Computed values

r²SCAN gives neutral V_{La} in TaZrLaN₃ [P2₁/m] (24-atom supercell) a mean outward shift of the defect site's first shell of neighbours of 0.074 Å and a largest shift of a host atom of 0.186 Å.